Q: What does r2SCAN+rVV10 give for Cs2ReCl4F2 in C2/m, #12?
A: The hull distance is 42 meV atom⁻¹, the atomization energy per atom is 3.89 eV per atom, the mass per unit volume is 4.49 g cm⁻³ and the formation energy with SOC is -2.040 eV per atom.

Task: estimate the r2SCAN+rVV10 result for Cs3U2NpSe6 in C2/m, #12.
Answer: hull distance 0.0 meV atom⁻¹, atomization energy per atom 4.64 eV per atom, mass per unit volume 6.47 g cm⁻³ and formation energy with SOC -1.648 eV per atom

Q: What does DFT-r2SCAN give for RaNb2Xe5F22 in Fmmm, #69?
A: The hull distance is 0.0 meV atom⁻¹, the atomization energy per atom is 3.22 eV per atom, the mass per unit volume is 4.13 g cm⁻³ and the formation energy with SOC is -2.105 eV per atom.

Task: estimate the r2SCAN+rVV10 result for LiSr2PaS5 in Cmc2_1, #36.
Answer: hull distance 21 meV atom⁻¹, atomization energy per atom 5.13 eV per atom, mass per unit volume 4.40 g cm⁻³ and formation energy with SOC -2.053 eV per atom

Q: What does DFT-r2SCAN give for Rb2NbO2F3 in Pnma, #62?
A: The hull distance is 0.0 meV atom⁻¹, the atomization energy per atom is 5.13 eV per atom and the mass per unit volume is 4.21 g cm⁻³.

Task: estimate the r2SCAN+rVV10 result for Cs3Y2PuSe6 in C2/m, #12.
Answer: hull distance 2 meV atom⁻¹, atomization energy per atom 4.55 eV per atom, mass per unit volume 5.50 g cm⁻³ and formation energy with SOC -1.965 eV per atom

Task: estimate the DFT-r2SCAN result for FrPuF6 in R-3.
Answer: hull distance 0.0 meV atom⁻¹, mass per unit volume 6.01 g cm⁻³ and formation energy with SOC -3.448 eV per atom

Task: estimate the r2SCAN+rVV10 result for CsRb2AlS3 in C2/m, #12.
Answer: hull distance 0.0 meV atom⁻¹, atomization energy per atom 3.70 eV per atom and mass per unit volume 3.22 g cm⁻³

Q: What does r2SCAN+rVV10 give for C14H23NO2 in P-1, #2?
A: The hull distance is 84 meV atom⁻¹, the atomization energy per atom is 4.55 eV per atom and the mass per unit volume is 1.18 g cm⁻³.

Q: What does r2SCAN+rVV10 give for K2Ge3Cl8 in C2/m, #12?
A: The hull distance is 81 meV atom⁻¹, the atomization energy per atom is 3.22 eV per atom and the mass per unit volume is 2.58 g cm⁻³.

Q: What does DFT-r2SCAN give for LaGdCu2O2Te2 in P4mm, #99?
A: The hull distance is 29 meV atom⁻¹, the atomization energy per atom is 5.27 eV per atom, the mass per unit volume is 7.48 g cm⁻³ and the formation energy with SOC is -2.022 eV per atom.

Q: What does r2SCAN+rVV10 give for YI3 in R-3, #148?
A: The hull distance is 0.0 meV atom⁻¹, the atomization energy per atom is 3.80 eV per atom, the mass per unit volume is 4.62 g cm⁻³ and the formation energy with SOC is -1.604 eV per atom.
In experiments on it, the cohesive energy is 3.46 eV per atom (heats of formation), the density is 4.62 g/cm³ (trigonal) and the formation enthalpy is -598 kJ/mol (298 K).

Q: What does r2SCAN+rVV10 give for RbKCuCl4 in P2_1/m, #11?
A: The hull distance is 50 meV atom⁻¹, the atomization energy per atom is 3.23 eV per atom and the mass per unit volume is 2.86 g cm⁻³.

Task: estimate the DFT-r2SCAN result for Na3HgF7 in Cm, #8.
Answer: hull distance 42 meV atom⁻¹, atomization energy per atom 2.97 eV per atom, mass per unit volume 4.35 g cm⁻³ and formation energy with SOC -2.085 eV per atom

Task: estimate the r2SCAN+rVV10 result for K2ZrBr2Cl4 in C2/m, #12.
Answer: hull distance 7 meV atom⁻¹, atomization energy per atom 3.92 eV per atom and mass per unit volume 2.99 g cm⁻³

Q: What does DFT-r2SCAN give for Ba2SrZn3F12 in R-3m?
A: The hull distance is 70 meV atom⁻¹, the atomization energy per atom is 4.51 eV per atom and the mass per unit volume is 4.99 g cm⁻³.

Q: What does r2SCAN+U+rVV10 give for Cu5MnBr12 in C2/m?
A: The hull distance is 14 meV atom⁻¹ and the mass per unit volume is 4.87 g cm⁻³.

Q: What does DFT-r2SCAN give for MgCd2As2 in P-3m1, #164?
A: The hull distance is 44 meV atom⁻¹, the atomization energy per atom is 2.26 eV per atom and the mass per unit volume is 5.94 g cm⁻³.

Task: estimate the r2SCAN+rVV10 result for Tl3In3USe8 in R-3m, #166.
Answer: hull distance 48 meV atom⁻¹, atomization energy per atom 3.63 eV per atom, mass per unit volume 7.09 g cm⁻³ and formation energy with SOC -0.759 eV per atom

Q: What does r2SCAN+rVV10 give for C30H40S2 in P-1, #2?
A: The hull distance is 72 meV atom⁻¹, the atomization energy per atom is 4.70 eV per atom and the mass per unit volume is 1.27 g cm⁻³.

Task: estimate the r2SCAN+U result for denningite-type CuMnTe4O10.
Answer: hull distance 0.0 meV atom⁻¹, mass per unit volume 5.32 g cm⁻³ and formation energy with SOC -1.252 eV per atom

Task: estimate the DFT-r2SCAN result for Tl2Ag2PdO6 in C2/m, #12.
Answer: hull distance 60 meV atom⁻¹, atomization energy per atom 3.35 eV per atom, mass per unit volume 7.93 g cm⁻³ and formation energy with SOC -0.507 eV per atom

Q: What does DFT-r2SCAN give for B8O in Cm, #8?
A: The hull distance is 20 meV atom⁻¹, the atomization energy per atom is 6.38 eV per atom and the mass per unit volume is 2.57 g cm⁻³.

Q: What does r2SCAN+rVV10 give for Na3Ce2AcTe6 in C2/m, #12?
A: The hull distance is 2 meV atom⁻¹, the atomization energy per atom is 4.17 eV per atom, the mass per unit volume is 5.39 g cm⁻³ and the formation energy with SOC is -1.587 eV per atom.